DFT results

With r2SCAN+rVV10, we obtain for Ni₂Si (100) deposited on YNbO₄ (010) a shortest interatomic distance across the interface of 1.88 Å and an interfacial dipole of 0.42 eV.
Calculations on a Ta₃Al₂C (110)/BeS (110) stack with r2SCAN+rVV10 with HSE06 band edges (remark: this method failed a lab check: a barrier's change between two metals on one substrate) yield an n-type SBH of 1.51 eV and a p-type SBH of 2.57 eV.
Calculations on Cu2FeGaO4 (space group P-3m1) with r2SCAN+SOC yield a magnetocrystalline anisotropy K of 0.42 MJ/m³ and a magnetocrystalline anisotropy energy of 0.23 meV per magnetic atom.
Calculations on monoclinic GaLa₄TeSe₂ (space group P2/m) with r2SCAN+rVV10 yield a N_5d(EF) of La in states/(eV·La atom) of 0.70, a N_4f(EF) of La in states/(eV·La atom) of 0.13, a N_4s(EF) of Ga in states/(eV·Ga atom) of 0.003, a N_4p(EF) of Ga in states/(eV·Ga atom) of 0.72, a N_5s(EF) of Te in states/(eV·Te atom) of 0.002 and a N_5p(EF) of Te in states/(eV·Te atom) of 0.064.